Computed values

| formula | symmetry | case | theory | remark | result |
|---|---|---|---|---|---|
| layered hexagonal MgMoN2 | - | - | DFT-r2SCAN | - | S11 + S12 at 0 K 1.44 1/TPa; S13 at 0 K -0.22 1/TPa; S33 at 0 K 1.91 1/TPa |
| orthorhombic ZrPdSi | Pnma, No. 62 | - | r2SCAN + SOC | The undoped crystal's own electrons and holes change the coefficient by 10 μV/K or more up to 10²¹ per cm³ at 300 K, up to 10²¹ at 600 K and up to 10²¹ at 900 K, and the second set's often at heavier doping and lower temperature too. Those values, of which some even have their sign reversed, hang on the overlap, and on giving electrons and holes the same relaxation time. HSE06 gives these bands no gap | intrinsic Seebeck coefficient at 300 K with DOS scattering -22 uV/K; intrinsic Seebeck coefficient at 600 K with DOS scattering -29 uV/K; intrinsic Seebeck coefficient at 900 K with DOS scattering -24 uV/K |
| Hf3N4 | Fd-3m | - | DFT-PBEsol | doubtful | isotropic average of the lattice thermal conductivity tensor at 300 K 12.39 W m-1 K-1; directionally averaged lattice thermal conductivity at 300 K without isotope scattering 12.45 W m-1 K-1 |
| RuCuAl6 | Fm-3m | - | DFT-PBEsol | - | longitudinal wave velocity of the polycrystalline aggregate 5.918 km s⁻¹; polycrystalline shear wave velocity 2.455 km s⁻¹; Debye temperature from elastic constants 340.8 K |
| Ba2ZnO3 | C2/c | electrons | r2SCAN + SOC | - | (S²σ/τ)_max at T = 300 K subject to abs(S) ≥ 100 μV/K 2.5 ×10¹⁰ W/(m K² s); (S²σ/τ)_max at T = 600 K subject to abs(S) ≥ 100 μV/K 15 ×10¹⁰ W/(m K² s) |
| monoclinic Fe2CrCl8 | Cm, No. 8 | - | r2SCAN+U+rVV10 | - | chromium site moment -2.73 μ_B |
| tetragonal CaAu3Ga | I4mm, No. 107 | - | MACE-MPA-0 (machine-learned potential) | - | elastic stiffness c44 10.18 GPa; Poisson's ratio from the Hill-averaged bulk and shear moduli 0.452 |
| tetragonal CuAlI4 | I-4, No. 82 | - | N12 | - | lowest zone-centre optic mode frequency (negative when imaginary) 27.90 cm^-1; orientationally averaged electronic relative permittivity ε_r,∞ 3.809; directionally averaged long-wavelength refractive index 1.952; Δn (n_e − n_o) 0.058 |